According to r2SCAN+rVV10, C3H7N11O2 (Cc) has a theoretical E_gap of 1.48 eV.